Computed values

Bi₄SeTe₅ (Imm2) | r2SCAN meta-GGA | conventional cell volume 664.1 Å³ | number of atoms in the cell 20 | volume per atom 33.20 Å³
InGaS₂ (P6₃mc) | DFT-LDA | unit cell volume 181.8 Å³ | number of formula units Z 2